{"compound": "Cu2NiCl6", "space_group": "C2/m", "system": "(001) surface", "method": "r2SCAN+U", "surface ionization energy [eV]": 7.25}
{"compound": "PdSiS3", "space_group": "C2/m", "system": "(001) surface, ending in S over Si, from the bulk band edges", "method": "HSE06", "surface ionization energy [eV]": 6.84}
{"compound": "YTa3O9", "space_group": "P21/m", "system": "(10-2) surface", "method": "r²SCAN", "surface ionization energy [eV]": 7.15}
{"compound": "double perovskite barium dysprosium niobate(110) surface", "system": "terminated by 2 O, with Ba₂DyNbO₂ beneath, from the bulk band edges", "method": "HSE06", "remark": "4f levels left out", "surface ionization energy [eV]": 6.58}
{"compound": "CaCoO₂(101̄4) surface", "space_group": "R3̄m", "method": "r²SCAN", "surface ionization energy [eV]": 3.24}
{"compound": "MgZnO2", "space_group": "P3m1", "system": "(11-20) surface, ending in MgZnO2 over MgZnO2, from the bulk band edges", "method": "HSE06", "surface ionization energy [eV]": 6.61}
{"compound": "Cd5OS4", "space_group": "I-4m2", "system": "(100) surface, 4.1 Å film", "method": "LDA", "remark": "doubtful: the cells may differ in a second way, such as a distortion that only some of them made, so their differences needn't come from the stated change", "surface ionization energy [eV]": 5.91}
{"compound": "Ag₂CuAsS₄(110) surface", "space_group": "I4̄", "system": "terminated by half a layer of AgCu, with S beneath, from the bulk band edges", "method": "r²SCAN", "surface ionization energy [eV]": 5.54}
{"compound": "BiMg2O2(PO4)", "space_group": "Cmcm", "system": "(010) surface, ending in half a plane of O over BiMg2, from the bulk band edges", "method": "r²SCAN", "surface ionization energy [eV]": 5.18}
{"compound": "manganese selenite(001) surface", "space_group": "P2₁/c", "system": "MnO-terminated, with O beneath, from the bulk band edges", "method": "HSE06", "surface ionization energy [eV]": 6.53}
{"compound": "ordered Ga₀.₂₅Al₀.₇₅N(011) surface", "space_group": "Pm", "system": "Al₂N₂-terminated, with GaAlN₂ beneath, from the bulk band edges", "method": "r²SCAN", "surface ionization energy [eV]": 6.16}
{"compound": "BiCuPtS₃(100) surface", "space_group": "P2₁2₁2₁", "system": "Bi-terminated, with Cu, 3 S, Bi, 2 Pt, Cu and 3 S beneath, from the bulk band edges", "method": "HSE06", "surface ionization energy [eV]": 3.67}